First-principles data

r2SCAN meta-GGA run on Rb4YNp3O12 [Im-3m, cubic] finished: cell volume V (Z = 2) = 635.6 Å³